1. BaCu₃In (I4mm): DFT (PBEsol) cell volume (10 atoms) 206.4 Å³, volume per atom 20.64 Å³
2. Ba2Pb (P63/mmc): HSE06 hybrid DFT cell volume 260.2 Å³, number of formula units Z 2
3. Hf₄AuZn (C2/m): PET-OMat-S (machine-learned potential) cell volume (Z = 2) 242.4 Å³
4. URhPtGaSi (P4/nmm): r2SCAN meta-GGA cell volume (Z = 2) 175.8 Å³
5. MnSc4Cr5ReO28 (P1): r2SCAN+rVV10 cell volume (Z = 1) 609.6 Å³
6. Sr₂ZrRuO₆ (I4/m): MACE-MPA-0 (machine-learned potential) cell volume 269.6 Å³, number of formula units Z 2
7. gallium dibromide (GaBr₂) (P3̄m1): BEEF-vdW cell volume 92.37 Å³, number of atoms in the cell 3
8. actinium phosphide (AcP) (P6₃/mmc): r2SCAN meta-GGA cell volume 127.5 Å³, number of atoms in the cell 4
9. InAs (P4/mmm): PET-MAD-S 1.6 (machine-learned potential) cell volume (Z = 1) 47.76 Å³
10. copper (Cu): SCAN cell volume (4 atoms) 45.01 Å³
11. Re2Al (I4/mmm): HSE06 hybrid DFT cell volume (Z = 2) 84.60 Å³, volume per atom 14.10 Å³
12. CaC2-type barium carbide: optB88-vdW cell volume 136.5 Å³, number of atoms in the cell 6, volume per atom 22.75 Å³
13. Nb3Ru6Mn2Fe (Immm): HSE06 hybrid DFT cell volume (Z = 2) 352.8 Å³, volume per atom 14.70 Å³
14. Ca₂HfSc₃Ir₄ (C222): r2SCAN meta-GGA cell volume (20 atoms) 434.2 Å³
15. BaRh₄Ge₆ (I4̄2m): r2SCAN meta-GGA cell volume 404.6 Å³, number of atoms in the cell 22
16. PtIn (P2₁3): r2SCAN meta-GGA cell volume (8 atoms) 143.8 Å³
17. MgZrZn2 (P4/mmm): SOGGA cell volume (Z = 1) 68.87 Å³
18. KAgF₂ (I4₁/amd): r2SCAN+rVV10 cell volume 261.4 Å³, number of atoms in the cell 16
19. sodium plumbite (Na₂PbO₂) (C2/c): r2SCAN meta-GGA cell volume (Z = 4) 383.0 Å³
20. InGa₅N₆ (P3m1): GFN1-xTB (tight binding) cell volume 162.9 Å³, number of formula units Z 1
21. potassium sulfide (K₂S) (Fm3̄m): vdW-DF-cx cell volume (12 atoms) 401.0 Å³
22. HfO2 (P42/nmc): DFT (PBEsol) cell volume 65.38 Å³, number of formula units Z 2
23. Ba₂CrO₃F (P4/nmm): r2SCAN+U cell volume 217.6 Å³, number of formula units Z 2
24. MgPt (P4/mmm): SCAN cell volume (2 atoms) 29.77 Å³, volume per atom 14.88 Å³